DFT results

crystal; space group; system; method; remark; result
CsGd2CuS4; Cmcm; -; r2SCAN+rVV10; -; total magnetic moment per atom 0.00 Bohr magnetons per atom
cassiterite (tin dioxide); -; lithium incorporated on the tin sublattice; hybrid DFT (HSE06); further charges may be stable; "trap level E_t − E_v (-1/-2) 1.62 eV; trap depth E_c − E_t (-1/-2) 1.22 eV; trap level E_t − E_v (-2/-3) 1.78 eV; trap depth E_c − E_t (-2/-3) 1.06 eV"